A dilute F impurity in Hf$_4$N$_3$Zn in P6$_3$/mmc, no. 194 was studied in PBEsol, where its solution energy of F on the N site equals -2.37 eV, its solution energy of F on the N site at saturation equals 2.25 eV and its ΔV per F-for-N substitution equals 4.4 Å³.